Crystal  Symmetry  Theory  Remark  Result
MoRe3  P-6m2  DFT-PBEsol  -  unit cell volume 59.20 Å³; number of atoms in the cell 4; volume per atom 14.80 Å³
CaHgI2  No. 166  WC  doubtful: it relaxed to a cell whose proportions differ from the given one's by over 8%  unit cell volume (hexagonal axes, 12 atoms) 446.3 Å³
V2MoIr  No. 123  r2SCAN+SOC  -  unit cell volume (4 atoms) 55.71 Å³
VCo2Zn  Fm-3m  DFT-r2SCAN  -  unit cell volume (Z = 4) 186.4 Å³; volume per atom 11.65 Å³
Mg2Y3ScPd6  No. 107  MACE-MPA-0 (machine-learned potential)  -  unit cell volume 465.8 Å³; number of atoms in the cell 24; volume per atom 19.41 Å³
4H-Si  P63/mmc  DFT-PBEsol  -  unit cell volume 160.4 Å³; number of atoms in the cell 8
Ga3NAs2  No. 44  WC  -  unit cell volume 223.9 Å³; number of formula units Z 2
CaMgZn4N4  No. 164  DFT-HSE06  -  unit cell volume 116.1 Å³; number of formula units Z 1
KH2S3  No. 1  r2SCAN+rVV10  -  unit cell volume 245.4 Å³; number of atoms in the cell 12; volume per atom 20.45 Å³
HfZr3S8  No. 65  DFT-PBEsol  -  unit cell volume 466.6 Å³; number of atoms in the cell 24
Ga2SeS  R3m  DFT (LDA)  -  unit cell volume (hexagonal axes) 265.3 Å³; number of formula units Z 3
LaMgAg2In2  P-3m1  DFT-HSE06  -  unit cell volume 144.6 Å³; number of atoms in the cell 6